barium calcium tungstate (space group C2/m) was studied in r²SCAN, where its mean electron effective mass equals 0.90 m_e. HfY₂As₃ (space group P-3m1) was studied in r²SCAN, where its volume equals 22.7 Å³/atom. Within HSE, PtAlSi (space group F-43m) is found to have a density of states within about 0.2 eV of the Fermi level of 0.282 states/eV per atom and a mean Fermi velocity of 10.66 10⁵ m/s. Ga₂Pd₇Y (space group I4/mmm) was studied in r²SCAN, where its absorption of a small sphere in water (400 to 700 nm) equals 16 μm²/μm³ and its absorption of a small sphere in water (700 to 1350 nm) equals 4.2 μm²/μm³. Within r2SCAN with HSE06 band edges, a C dopant on a Sn site in SnBa₂ (space group Pnma) (Δμ at the growth limit of lowest defect ΔHf) is found to have a formation energy with Fermi level in mid gap of 2.58 eV. Within r2SCAN+rVV10, MgBrCl (space group C2/m) is found to have a hole mass (along b) of 0.78 m_e, a hole mass (at 18° from the normal to the bc plane) of 1.9 m_e and a hole mass (at 18° from c) of 10 m_e. Within r²SCAN, ScGaN2 (space group C2/m) (on the lattice of ScInN2) is found to have a mean distance to the nearest neighbour of 2.196 Å and a mean distance from the Ga site to its 6 nearest neighbours of 2.271 Å. ZnBiP14 (space group Pnma) was studied in r²SCAN, where its nearest neighbours (P–P) equals 2.19 Å, its nearest neighbours (Zn–P) equals 2.42 Å and its nearest neighbours (Bi–P) equals 2.66 Å. cobalt monoboride (space group I4₁/amd) was studied in r²SCAN, where its mean spins with what they induce (Co) equals 0.31 μB. Within r²SCAN, UIrAl (space group P-62m) is found to have an electrons per atom (filled shells, U 6d) of 2.9, a band centre from the Fermi level (filled shells, U 6d) of -3.07 eV, an electrons per atom (filled shells, U 5f) of 2.9, a band centre from the Fermi level (filled shells, U 5f) of -0.95 eV, an electrons per atom (filled shells, Ir 5d) of 7.8 and a band centre from the Fermi level (filled shells, Ir 5d) of -3.32 eV. A Eu dopant on a Hf site in melt-quenched amorphous Hf–O (33.3 at.% Hf and 66.7 at.% O) (mean across sites) was studied in HSE (remark: this method missed its lab check; a learned potential made the glass), where its vertical level above valence band (charge 0 to -1) equals 2.66 eV, its vertical level below conduction band (charge 0 to -1) equals 3.00 eV, its vertical level above valence band (charge -1 to -2) equals 5.27 eV, its vertical level below conduction band (charge -1 to -2) equals 0.39 eV, its vertical level above valence band (charge -2 to -1) equals 3.16 eV and its vertical level below conduction band (charge -2 to -1) equals 2.49 eV. Within r2SCAN with HSE06 band edges, As on the Al site in Al₃AgAs₂Se₂ (space group P-4m2) (Wyckoff 1d, x = 0, y = 0, z = 0.5, most favourable chemical potentials for this defect) (remark: further charges may be stable) is found to have a formation energy with Fermi level at valence band top (charge +1) of 0.58 eV and a formation energy with Fermi level at valence band top (charge 0) of 1.48 eV.